According to the study of adsorption in HSE06 (starting from r²SCAN's structures), the (001) surface plane of Na2Zr9O6N6 (C2/m) has a CO adsorption energy (HSE06) of -0.26 eV.

At the the study of adsorption in HSE06 (starting from r²SCAN's structures) level, the (10-14) surface plane of SrZrP2 (R-3m) shows a CO adsorption energy (HSE06) of -0.63 eV.